Q: What does r2SCAN give for Ag2Hg2AsI3 [P-4m2]?
A: The crystal density is 6.36 g/cm^3, the E_compound − E_competing phases is 42 meV per atom and the cohesive energy (E_coh) is 1.87 eV/atom.